compound  space group  theory  absolute value of eQV_zz/h at the sodium nucleus [MHz]  highest ν_NQR(Na) [MHz]  Vzz at the Zn nucleus [×10²¹ V/m²]  EFG asymmetry parameter η at the Zn site  absolute value of eQV_zz/h at the zinc nucleus [MHz]  highest ν_NQR(Zn) [MHz]
CsNaZnH4  P21/m  r²SCAN  1.08  0.585  -0.91  0.60  2.69  0.762